{"formula": "PdO2", "sg": "R-3m", "xc": "r2SCAN+rVV10 shifted to the HSE06 gap", "refractive index at long wavelengths": 2.69, "electronic permittivity": 7.22, "refractive index at 589 nm": 2.91, "birefringence at long wavelengths": 0.649, "birefringence at 589 nm": 0.754, "Abbe number": 9.3}
{"formula": "SrCa2YbSb2O", "sg": "#107", "case": "121Sb Mössbauer effect", "xc": "r2SCAN+rVV10", "mean isomer shift against InSb [mm/s]": 1.81}
{"formula": "Hg5TeSe4", "sg": "P3m1", "xc": "r2SCAN+rVV10", "formation energy [eV/atom]": -0.20}
{"formula": "La3ZnAlS7", "sg": "#173", "xc": "HSE06", "computed least direct gap [eV]": 3.53, "computed band gap with spin-orbit coupling [eV]": 3.27}
{"formula": "orthorhombic magnesium silicon nitride (100) surface", "xc": "r2SCAN+rVV10", "surface semilocal ionisation energy [eV]": 5.72, "surface semilocal electron affinity [eV]": 0.97}
{"formula": "Pd5PtBi2", "sg": "#55", "xc": "r2SCAN", "volume [Å³/atom]": 17.3}
{"formula": "CsFe2Se3", "sg": "#63", "case": "evaluated at temperature T = 300 K", "xc": "r2SCAN+rVV10", "median speed (heat carriers along the worst direction) [km/s]": 0.94, "median lifetime (heat carriers along the worst direction) [ps]": 10}
{"formula": "HfAlSi", "sg": "#63", "xc": "r2SCAN", "states at Fermi level with spin-orbit coupling [per eV per atom]": 0.43, "cohesive energy with spin-orbit coupling [eV/atom]": 5.27}
{"formula": "Li2LaBiTe4", "sg": "P2/m", "xc": "SCAN", "hole mass (harmonic mean over directions) [m_e]": 0.273}
{"formula": "GeSi3 (101) surface", "sg": "#115", "case": "top layer a half-occupied layer of Si, then GeSi, from the bulk band edges", "xc": "HSE06", "surface electron affinity [eV]": 4.51}
{"formula": "MgCu5Zn4", "sg": "#123", "xc": "r2SCAN", "remark": "metallic, and in good metals electrons carry most of the heat", "bulk over shear modulus": 2.80, "longitudinal sound speed [km/s]": 4.72, "transverse sound speed [km/s]": 2.32, "mean sound speed [km/s]": 2.61, "Debye temperature [K]": 330, "minimum lattice thermal conductivity [W/(m K)]": 0.94}
{"formula": "URh3B", "sg": "#221", "xc": "PBEsol", "plasma energy (carriers by spin, majority) [eV]": 2.4, "states at Fermi level (carriers by spin, majority) [per eV per atom]": 1.03, "electron phonon coupling lambda (carriers by spin, majority)": 0.53, "transport electron phonon coupling (carriers by spin, majority)": 0.54, "plasma energy (carriers by spin, minority) [eV]": 1.5, "states at Fermi level (carriers by spin, minority) [per eV per atom]": 0.034}
{"formula": "Mg2Cd2STe3 (010) surface", "sg": "#8", "case": "t_film = 6.7 Å", "xc": "HISS", "computed smallest direct gap [eV]": 3.105}
{"formula": "Ba5Bi2P", "sg": "#15", "xc": "r2SCAN+rVV10", "plasma frequency [eV]": 0.38, "rms Fermi velocity [×10⁵ m/s]": 1.94, "resistivity times mean free path [×10⁻¹⁶ Ω m²]": 971, "lowest plasma frequency [eV]": 0.30, "highest plasma frequency [eV]": 0.43, "resistivity times mean free path along best axis [×10⁻¹⁶ Ω m²]": 811}
{"formula": "Pd7ZnAs2Te2", "sg": "#139", "case": "neutral Te on the As site (Te_As), 24-atom host supercell", "xc": "vdW-DF-C09", "density of states within about 0.4 eV of the Fermi level [states/eV per atom]": 0.410}
{"formula": "MgZrN2 (001) surface", "sg": "#62", "case": "t_film = 11.1 Å", "xc": "TM", "computed smallest direct gap [eV]": 1.556}
{"formula": "Hf3FeN", "sg": "#63", "case": "Ga replacing Fe (Ga_Fe), 1/6 substitution", "xc": "PBEsol", "remark": "doubtful", "substitution energy [eV]": -0.54}
{"formula": "WMo3N4", "sg": "P-3m1", "xc": "HSE06", "elastic constant C33 [GPa]": 849.4, "elastic constant C44 [GPa]": 257.9, "Poisson's ratio (Hill average)": 0.245, "longitudinal speed of sound in a polycrystal [km/s]": 8.132, "transverse speed of sound in a polycrystal [km/s]": 4.727, "elastic Debye temperature [K]": 729.5}
{"formula": "BaZn2", "sg": "#74", "xc": "PBEsol", "bulk modulus [GPa]": 34}
{"formula": "HfMoIr6", "sg": "#123", "case": "193Ir Mössbauer effect", "xc": "r2SCAN", "mean isomer shift against Ir metal [mm/s]": 0.52}
{"formula": "Mg3Zr2In3", "sg": "#47", "xc": "r2SCAN", "plasma frequency [eV]": 4.25, "rms Fermi velocity [×10⁵ m/s]": 6.49, "resistivity times mean free path [×10⁻¹⁶ Ω m²]": 18.9, "lowest plasma frequency [eV]": 4.07, "highest plasma frequency [eV]": 4.40, "resistivity times mean free path along best axis [×10⁻¹⁶ Ω m²]": 16.1}
{"formula": "tetragonal calcium wolframate", "case": "under biaxial strain of +0.75% in the (001) plane", "xc": "r2SCAN", "lowest optical phonon at the zone centre (negative if imaginary) [cm⁻¹]": 87.73, "mean electronic relative permittivity": 3.583, "long-wavelength refractive index (mean over directions)": 1.893, "birefringence (extraordinary less ordinary index)": 0.009, "measured": "unstrained CaWO4 (scheelite, I41/a): electronic permittivity 3.75 (along c), size of the birefringence 0.017 (single crystal, natural gem mineral); unstrained CaWO4 (tetragonal, I41/a): refractive index 1.92 (anisotropic)"}
{"formula": "NaPa2UO8", "sg": "#22", "xc": "r2SCAN", "field gradient Vzz (Na) [×10²¹ V/m²]": -0.032, "field gradient's asymmetry (Na)": 0.04, "quadrupole coupling size (Na) [MHz]": 0.081, "highest NQR line (Na) [MHz]": 0.041}
{"formula": "Ca2Pt3Ga4Sn", "sg": "P-4m2", "xc": "r2SCAN", "interband ε2 (3 eV)": 8.0, "interband ε2 (5 eV)": 6.2}
{"formula": "BaAu2", "sg": "#191", "xc": "r2SCAN", "absorption of a small sphere in water (400 to 700 nm) [μm²/μm³]": 22, "absorption of a small sphere in water (700 to 1350 nm) [μm²/μm³]": 11}
{"formula": "Zr2Pd2InSb", "sg": "#122", "xc": "r2SCAN", "energy above hull [meV/atom]": 0.0, "cohesive energy [eV/atom]": 4.92, "density [g/cm³]": 8.16, "formation energy with spin-orbit coupling [eV/atom]": -0.829}
{"formula": "Ba2Ti3S8", "sg": "#12", "xc": "r2SCAN+rVV10", "elastic constant (C11) [GPa]": 91.3, "elastic constant (C12) [GPa]": 27.9, "elastic constant (C13) [GPa]": 49.9, "elastic constant (C22) [GPa]": 77.0, "elastic constant (C23) [GPa]": 46.2, "elastic constant (C33) [GPa]": 96.4}
{"formula": "rutile GeO2", "sg": "P42/mnm", "case": "Ge vacancy", "xc": "HSE06", "remark": "v_Ge(0) can rearrange into a lower defect; the host may rearrange around v_Ge(0); v_Ge can rearrange into a lower defect; shallow levels aren't counted", "highest stable charge [e]": 0}
{"formula": "diamond cubic elemental silicon", "case": "spin-restricted", "xc": "r2SCAN+rVV10", "density [g/cm³]": 2.32, "cohesive energy [eV/atom]": 4.82, "measured": "Si (Fd-3m): cohesive energy 109 kcal/mol (298 K); Si (cubic, Fd-3m): density 2.33 g/cm³ (298 K)"}
{"formula": "KY2BiO6", "sg": "R3", "case": "at 8 GPa", "xc": "HSEsol", "computed band gap [eV]": 3.26}
{"formula": "TiRh3", "sg": "Pm-3m", "case": "-3% uniaxial strain along [111]", "xc": "HSE06", "lowest optical phonon at the zone centre (negative if imaginary) [cm⁻¹]": 162.0}
{"formula": "In4PAsSb2", "sg": "#38", "xc": "PET-OMat-S (machine-learned potential)", "volume [Å³/atom]": 32.2}